Calculated properties

r2SCAN meta-GGA predicts that cubic La4Ir7Ge6 in Im-3m, cubic has an imaginary dielectric function ε2 (interband only) at 3 eV of 20 and an imaginary dielectric function ε2 (interband only) at 5 eV of 13.
r2SCAN meta-GGA gives tetragonal Cs3Ag2ZnF9 in P4/mmm, tetragonal an imaginary dielectric function ε2 (interband only) at 3 eV of 0.06 and an imaginary dielectric function ε2 (interband only) at 5 eV of 0.04.
r2SCAN meta-GGA gives Ti2Ni-type Hf2Rh an imaginary dielectric function ε2 (interband only) at 0.5 eV of 36, an imaginary dielectric function ε2 (interband only) at 0.75 eV of 44, an imaginary dielectric function ε2 (interband only) at 1 eV of 47, an imaginary dielectric function ε2 (interband only) at 1.25 eV of 34, an imaginary dielectric function ε2 (interband only) at 1.5 eV of 23 and an imaginary dielectric function ε2 (interband only) at 2 eV of 19.
r2SCAN meta-GGA gives orthorhombic CaNiZn in Imma, orthorhombic an imaginary dielectric function ε2 (interband only) at 3 eV of 8.7 and an imaginary dielectric function ε2 (interband only) at 5 eV of 2.9.
r2SCAN meta-GGA predicts that monoclinic Zn2Ga7Al2 in C2/m, monoclinic has an imaginary dielectric function ε2 (interband only) at 3 eV of 8.6 and an imaginary dielectric function ε2 (interband only) at 5 eV of 1.8.
r2SCAN meta-GGA predicts that Ca2CuSn6 in Amm2 has an imaginary dielectric function ε2 (interband only) at 0.5 eV of 64, an imaginary dielectric function ε2 (interband only) at 0.75 eV of 39, an imaginary dielectric function ε2 (interband only) at 1 eV of 40, an imaginary dielectric function ε2 (interband only) at 1.25 eV of 33, an imaginary dielectric function ε2 (interband only) at 1.5 eV of 25 and an imaginary dielectric function ε2 (interband only) at 2 eV of 22.
r2SCAN+rVV10 gives monoclinic Sc6GaTe5 in C2/m, monoclinic an imaginary dielectric function ε2 (interband only) at 0.5 eV of 15, an imaginary dielectric function ε2 (interband only) at 0.75 eV of 7.7, an imaginary dielectric function ε2 (interband only) at 1 eV of 5.4, an imaginary dielectric function ε2 (interband only) at 1.25 eV of 8.5, an imaginary dielectric function ε2 (interband only) at 1.5 eV of 12 and an imaginary dielectric function ε2 (interband only) at 2 eV of 9.5.
r2SCAN meta-GGA predicts that SrPt2ZnIn in I-4m2 has an imaginary dielectric function ε2 (interband only) at 3 eV of 10 and an imaginary dielectric function ε2 (interband only) at 5 eV of 4.1.
r2SCAN meta-GGA gives Mg7Ga2Al2 in P-1 an imaginary dielectric function ε2 (interband only) at 3 eV of 9.0 and an imaginary dielectric function ε2 (interband only) at 5 eV of 1.6.
r2SCAN meta-GGA gives Pd2Au8Sn in C2/m an imaginary dielectric function ε2 (interband only) at 0.5 eV of 98, an imaginary dielectric function ε2 (interband only) at 0.75 eV of 43, an imaginary dielectric function ε2 (interband only) at 1 eV of 24, an imaginary dielectric function ε2 (interband only) at 1.25 eV of 18, an imaginary dielectric function ε2 (interband only) at 1.5 eV of 16 and an imaginary dielectric function ε2 (interband only) at 2 eV of 13.
r2SCAN meta-GGA gives Hf3CuZn2 in P4/mmm an imaginary dielectric function ε2 (interband only) at 3 eV of 13 and an imaginary dielectric function ε2 (interband only) at 5 eV of 9.5.
r2SCAN meta-GGA gives tetragonal MoIr2Zn in P4/mmm, tetragonal an imaginary dielectric function ε2 (interband only) at 0.5 eV of 45, an imaginary dielectric function ε2 (interband only) at 0.75 eV of 32, an imaginary dielectric function ε2 (interband only) at 1 eV of 31, an imaginary dielectric function ε2 (interband only) at 1.25 eV of 23, an imaginary dielectric function ε2 (interband only) at 1.5 eV of 26 and an imaginary dielectric function ε2 (interband only) at 2 eV of 35.
r2SCAN meta-GGA gives IrSb2 in Pnnm an imaginary dielectric function ε2 (interband only) at 0.5 eV of 9.7, an imaginary dielectric function ε2 (interband only) at 0.75 eV of 6.4, an imaginary dielectric function ε2 (interband only) at 1 eV of 8.9, an imaginary dielectric function ε2 (interband only) at 1.25 eV of 8.9, an imaginary dielectric function ε2 (interband only) at 1.5 eV of 9.1 and an imaginary dielectric function ε2 (interband only) at 2 eV of 11.
r2SCAN meta-GGA gives tetragonal NbAg2Zn3 in P4/mmm, tetragonal an imaginary dielectric function ε2 (interband only) at 3 eV of 16 and an imaginary dielectric function ε2 (interband only) at 5 eV of 7.1.
r2SCAN meta-GGA gives tetragonal Sr2RhAu3In4 in P-4m2, tetragonal an imaginary dielectric function ε2 (interband only) at 3 eV of 6.6 and an imaginary dielectric function ε2 (interband only) at 5 eV of 4.8.
r2SCAN meta-GGA predicts that trigonal LiLaMg2Ge2 in P-3m1, trigonal has an imaginary dielectric function ε2 (interband only) at 0.5 eV of 8.0, an imaginary dielectric function ε2 (interband only) at 0.75 eV of 14, an imaginary dielectric function ε2 (interband only) at 1 eV of 16, an imaginary dielectric function ε2 (interband only) at 1.25 eV of 16, an imaginary dielectric function ε2 (interband only) at 1.5 eV of 20 and an imaginary dielectric function ε2 (interband only) at 2 eV of 18.
r2SCAN meta-GGA gives hexagonal Sc3Ni2IrSn3 in P-62m, hexagonal an imaginary dielectric function ε2 (interband only) at 0.5 eV of 7.3, an imaginary dielectric function ε2 (interband only) at 0.75 eV of 6.6, an imaginary dielectric function ε2 (interband only) at 1 eV of 17, an imaginary dielectric function ε2 (interband only) at 1.25 eV of 18, an imaginary dielectric function ε2 (interband only) at 1.5 eV of 19 and an imaginary dielectric function ε2 (interband only) at 2 eV of 24.
r2SCAN meta-GGA predicts that tetragonal TiTaPdAu in P4mm, tetragonal has an imaginary dielectric function ε2 (interband only) at 0.5 eV of 11, an imaginary dielectric function ε2 (interband only) at 0.75 eV of 16, an imaginary dielectric function ε2 (interband only) at 1 eV of 29, an imaginary dielectric function ε2 (interband only) at 1.25 eV of 29, an imaginary dielectric function ε2 (interband only) at 1.5 eV of 27 and an imaginary dielectric function ε2 (interband only) at 2 eV of 29.
r2SCAN meta-GGA predicts that rhombohedral Ba3SrAl8 in R3m, rhombohedral has an imaginary dielectric function ε2 (interband only) at 0.5 eV of 53, an imaginary dielectric function ε2 (interband only) at 0.75 eV of 54, an imaginary dielectric function ε2 (interband only) at 1 eV of 32, an imaginary dielectric function ε2 (interband only) at 1.25 eV of 28, an imaginary dielectric function ε2 (interband only) at 1.5 eV of 29 and an imaginary dielectric function ε2 (interband only) at 2 eV of 17.
r2SCAN meta-GGA gives MgAu3In in P21/m an imaginary dielectric function ε2 (interband only) at 0.5 eV of 79, an imaginary dielectric function ε2 (interband only) at 0.75 eV of 49, an imaginary dielectric function ε2 (interband only) at 1 eV of 35, an imaginary dielectric function ε2 (interband only) at 1.25 eV of 33, an imaginary dielectric function ε2 (interband only) at 1.5 eV of 30 and an imaginary dielectric function ε2 (interband only) at 2 eV of 16.
r2SCAN meta-GGA gives tetragonal SrAu6Zn in P4/mmm, tetragonal an imaginary dielectric function ε2 (interband only) at 0.5 eV of 62, an imaginary dielectric function ε2 (interband only) at 0.75 eV of 56, an imaginary dielectric function ε2 (interband only) at 1 eV of 45, an imaginary dielectric function ε2 (interband only) at 1.25 eV of 29, an imaginary dielectric function ε2 (interband only) at 1.5 eV of 19 and an imaginary dielectric function ε2 (interband only) at 2 eV of 9.2.
r2SCAN meta-GGA gives hexagonal LaPdAs in P-6m2, hexagonal an imaginary dielectric function ε2 (interband only) at 0.5 eV of 2.8, an imaginary dielectric function ε2 (interband only) at 0.75 eV of 3.1, an imaginary dielectric function ε2 (interband only) at 1 eV of 3.4, an imaginary dielectric function ε2 (interband only) at 1.25 eV of 6.5, an imaginary dielectric function ε2 (interband only) at 1.5 eV of 11 and an imaginary dielectric function ε2 (interband only) at 2 eV of 24.
r2SCAN meta-GGA gives rhombohedral LaPt4ZnAl2 in R-3m, rhombohedral an imaginary dielectric function ε2 (interband only) at 3 eV of 9.3 and an imaginary dielectric function ε2 (interband only) at 5 eV of 6.9.
r2SCAN meta-GGA gives tetragonal Ni4Rh3Zn in I4/mmm, tetragonal an imaginary dielectric function ε2 (interband only) at 0.5 eV of 135, an imaginary dielectric function ε2 (interband only) at 0.75 eV of 96, an imaginary dielectric function ε2 (interband only) at 1 eV of 76, an imaginary dielectric function ε2 (interband only) at 1.25 eV of 57, an imaginary dielectric function ε2 (interband only) at 1.5 eV of 44 and an imaginary dielectric function ε2 (interband only) at 2 eV of 25.
r2SCAN meta-GGA predicts that tetragonal Ba2PdPt4In3 in P-4m2, tetragonal has an imaginary dielectric function ε2 (interband only) at 3 eV of 8.3 and an imaginary dielectric function ε2 (interband only) at 5 eV of 4.8.
r2SCAN meta-GGA predicts that tetragonal BaYAu2 in P4/mmm, tetragonal has an imaginary dielectric function ε2 (interband only) at 0.5 eV of 71, an imaginary dielectric function ε2 (interband only) at 0.75 eV of 33, an imaginary dielectric function ε2 (interband only) at 1 eV of 17, an imaginary dielectric function ε2 (interband only) at 1.25 eV of 12, an imaginary dielectric function ε2 (interband only) at 1.5 eV of 9.0 and an imaginary dielectric function ε2 (interband only) at 2 eV of 6.1.
r2SCAN meta-GGA gives tetragonal Y2Pd4SnGe3 in P-4m2, tetragonal an imaginary dielectric function ε2 (interband only) at 0.5 eV of 44, an imaginary dielectric function ε2 (interband only) at 0.75 eV of 25, an imaginary dielectric function ε2 (interband only) at 1 eV of 24, an imaginary dielectric function ε2 (interband only) at 1.25 eV of 21, an imaginary dielectric function ε2 (interband only) at 1.5 eV of 23 and an imaginary dielectric function ε2 (interband only) at 2 eV of 9.6.
r2SCAN meta-GGA predicts that hexagonal Y3ZnGa3Sn2 in P-62m, hexagonal has an imaginary dielectric function ε2 (interband only) at 0.5 eV of 22, an imaginary dielectric function ε2 (interband only) at 0.75 eV of 22, an imaginary dielectric function ε2 (interband only) at 1 eV of 41, an imaginary dielectric function ε2 (interband only) at 1.25 eV of 39, an imaginary dielectric function ε2 (interband only) at 1.5 eV of 41 and an imaginary dielectric function ε2 (interband only) at 2 eV of 27.
r2SCAN meta-GGA predicts that trigonal Li3Ag4Zn2 in P-3m1, trigonal has an imaginary dielectric function ε2 (interband only) at 0.5 eV of 100, an imaginary dielectric function ε2 (interband only) at 0.75 eV of 46, an imaginary dielectric function ε2 (interband only) at 1 eV of 24, an imaginary dielectric function ε2 (interband only) at 1.25 eV of 16, an imaginary dielectric function ε2 (interband only) at 1.5 eV of 8.8 and an imaginary dielectric function ε2 (interband only) at 2 eV of 3.5.
r2SCAN meta-GGA gives BaSr2RhIn in P4/mmm an imaginary dielectric function ε2 (interband only) at 0.5 eV of 26, an imaginary dielectric function ε2 (interband only) at 0.75 eV of 21, an imaginary dielectric function ε2 (interband only) at 1 eV of 16, an imaginary dielectric function ε2 (interband only) at 1.25 eV of 14, an imaginary dielectric function ε2 (interband only) at 1.5 eV of 13 and an imaginary dielectric function ε2 (interband only) at 2 eV of 10.
r2SCAN meta-GGA predicts that rhombohedral Sc4Ni2RhCu in R-3m, rhombohedral has an imaginary dielectric function ε2 (interband only) at 0.5 eV of 80, an imaginary dielectric function ε2 (interband only) at 0.75 eV of 37, an imaginary dielectric function ε2 (interband only) at 1 eV of 21, an imaginary dielectric function ε2 (interband only) at 1.25 eV of 14, an imaginary dielectric function ε2 (interband only) at 1.5 eV of 11 and an imaginary dielectric function ε2 (interband only) at 2 eV of 7.4.
r2SCAN+rVV10 predicts that B2 lead(II) telluride has an imaginary dielectric function ε2 (interband only) at 0.5 eV of 11, an imaginary dielectric function ε2 (interband only) at 0.75 eV of 10, an imaginary dielectric function ε2 (interband only) at 1 eV of 5.6, an imaginary dielectric function ε2 (interband only) at 1.25 eV of 5.1, an imaginary dielectric function ε2 (interband only) at 1.5 eV of 6.9 and an imaginary dielectric function ε2 (interband only) at 2 eV of 40.